| crystal | symmetry | system | functional | 50% quantile of the κL-weighted phonon frequency distribution for a 100 nm grain size [cm⁻¹] | 90% quantile of the κL-weighted phonon frequency distribution for a 100 nm grain size [cm⁻¹] |
|---|---|---|---|---|---|
| Sr4ZrN4 | P-1 | 600 K | r²SCAN | 55 | 190 |
| HoScO3 | Pnma | 300 K | r²SCAN | 75 | 367 |